First-principles data

At the r²SCAN level, Co3 Fe4 Ir1 [P4/mmm, no. 123] shows a B$_{0}$ of 207 GPa.
At the r²SCAN level, Ni2 Pt1 Y5 [I4/mcm, no. 140] shows a principal EFG component V$_{zz}$ at the Ni site of 3.35 ×10²¹ V/m², an electric field gradient asymmetry η at the nickel nucleus of 0.28, an absolute value of the nuclear quadrupole coupling constant of nickel of 13.1 MHz and a highest-frequency Ni NQR line of 6.66 MHz.
At the r²SCAN level, bixbyite Y$_{2}$O$_{3}$ shows a specific heat at constant volume at 298 K of 0.445 J/(g K).
According to HSE, Ag2 I4 Te1 [I4/m, no. 87] has an a of 8.406 Å, a cell parameter along the c axis of 7.865 Å, a crystallographic density D$_{x}$ of 5.085 g/cm³, an average nearest-neighbour interatomic distance of 2.892 Å and a shortest interatomic distance of 2.878 Å.